{"formula": "triclinic bismuth vanadium oxide (Bi₄V₂O₁₁)", "sg": "#2", "case": "bismuth self-interstitial, in the growth environment that most promotes this defect", "xc": "r2SCAN with HSE06 band edges", "remark": "further charges may be stable", "charge-state +3 formation energy (EF at the VB maximum) [eV]": -3.26, "charge-state +1 formation energy (EF at the VB maximum) [eV]": 1.78}
{"formula": "orthorhombic strontium lutetium copper sulfide (SrLuCuS₃)", "sg": "#63", "case": "missing lutetium atom, in the growth environment that most promotes this defect", "xc": "r2SCAN with HSE06 band edges", "charge-state -3 formation energy (EF at the VB maximum) [eV]": 4.46}
{"formula": "monoclinic CaTe₂O₅", "sg": "#14", "case": "fluorine at the oxygen position, Wyckoff 4e, fractional coordinates (0.48, 0.61, 0.09), defect formation energy minimized over allowed chemical potentials", "xc": "r2SCAN with HSE06 band edges", "remark": "further charges may be stable", "charge-state +1 formation energy (EF at the VB maximum) [eV]": -1.64, "charge-state 0 formation energy (EF at the VB maximum) [eV]": 1.49, "charge-state -1 formation energy (EF at the VB maximum) [eV]": 4.45}
{"formula": "monoclinic palladium phosphide (PdP₂)", "sg": "#15", "case": "oxygen at the phosphorus position, in the growth environment that most promotes this defect", "xc": "r2SCAN with HSE06 band edges", "charge-state +1 formation energy (EF at the VB maximum) [eV]": 1.71, "charge-state -1 formation energy (EF at the VB maximum) [eV]": 3.25}
{"formula": "RuSbS", "sg": "P21/c", "case": "Ru vacancy, in the growth that favours it most", "xc": "r2SCAN with HSE06 band edges", "remark": "further charges may be stable", "charge-state 0 formation energy (EF at the VB maximum) [eV]": 2.26, "charge-state -1 formation energy (EF at the VB maximum) [eV]": 3.16, "charge-state -2 formation energy (EF at the VB maximum) [eV]": 4.15, "charge-state -4 formation energy (EF at the VB maximum) [eV]": 7.34}
{"formula": "tetragonal ZnGa₂GeN₄", "sg": "#121", "case": "gallium on the germanium site, assuming phase equilibrium with the bulk decomposition products", "xc": "r2SCAN with HSE06 band edges", "remark": "further charges may be stable", "charge-state +1 formation energy (EF at the VB maximum) [eV]": 2.75, "charge-state 0 formation energy (EF at the VB maximum) [eV]": 2.33, "charge-state -1 formation energy (EF at the VB maximum) [eV]": 2.76}
{"formula": "monoclinic LiHo₃Ge₂O₈F₂", "sg": "#15", "case": "erbium at the holmium position, Wyckoff 4e, fractional coordinates (0, 0.71, 0.25), defect formation energy minimized over allowed chemical potentials", "xc": "r2SCAN with HSE06 band edges", "remark": "further charges may be stable", "charge-state 0 formation energy (EF at the VB maximum) [eV]": 0.00}
{"formula": "Y2ZnO4", "sg": "C2/m", "case": "Al on Zn's site, in the growth that favours it most", "xc": "r2SCAN with HSE06 band edges", "remark": "further charges may be stable", "charge-state +1 formation energy (EF at the VB maximum) [eV]": -2.45, "charge-state -1 formation energy (EF at the VB maximum) [eV]": 4.14}